{"compound": "NbPt3", "space_group": "P21/m", "method": "optB86b-vdW", "conventional cell volume [Å³]": 250.9, "number of atoms in the cell": 16}
{"compound": "Na3ZrN2", "space_group": "P-3m1", "method": "r2SCAN", "volume of the unit cell [Å³]": 237.5, "number of formula units Z": 2}